At the band alignment in G0W0 (on r2SCAN's bands) level, a (110)-oriented surface of francium astatide (FrAt) (Pm-3m) shows an IP (G0W0, most stable surface) of 6.62 eV and a surface one-shot GW electron affinity at the most stable facet of 1.91 eV.